Crystal & Space group & Case & Functional & Remark & Result \\
\hline
Ba$_3$MgO$_4$ & Cmmm, No. 65 & - & PBEsol+D3 & - & wavenumber of the lowest-lying optical phonon at the Brillouin zone centre (negative if imaginary) -182.5 cm⁻¹ \\
Rh$_2$Bi$_3$I$_2$ & R$\bar{3}$m, No. 166 & - & r2SCAN+D4 & - & mass density 8.60 g/cm3; energy relative to competing phases 256 meV/atom; total density of states (TDOS) at E$_F$ 0.62 per eV per atom \\
LuSF & R$\bar{3}$m, No. 166 & - & r2SCAN shifted to the HSE06 gap & - & n(0) 2.15; electronic part of the relative permittivity (ε$_{el}$) 4.62; refractive index at a wavelength of 589 nm 2.23; long-wavelength Δn 0.081; refractive-index anisotropy at 589 nm 0.085; Abbe number (ν$_d$) 20 \\
Bi$_2$S$_6$O$_{21}$ & P$\bar{1}$, No. 2 & bismuth-site lead, site 2i at 0.08 0.09 0.26, in the growth that favours it most & r2SCAN with HSE06 band edges & further charges may be stable & formation energy at the VBM for charge state 0 0.80 eV; formation energy at the VBM for charge state -1 2.60 eV \\
K2NaRhBr6 & P21/c & - & r2SCAN+rVV10 & - & ΔE$_{hull}$ 24 meV/atom; cohesion energy 3.12 eV/atom; mass density 3.98 g/cm3 \\
CoIrGe$_2$ & Pmn2$_1$, No. 31 & +2% uniaxial strain along [010] & r²SCAN & - & wavenumber of the lowest-lying optical phonon at the Brillouin zone centre (negative if imaginary) 84.12 cm⁻¹ \\
Ru4Pt3 & Pnma & (100) surface & r²SCAN & - & fluorine adsorption energy calculated with the r²SCAN functional 0.94 eV \\
LaNiSb & F$\bar{4}$3m, No. 216 & - & HSE & - & theoretical band-gap energy 0.68 eV \\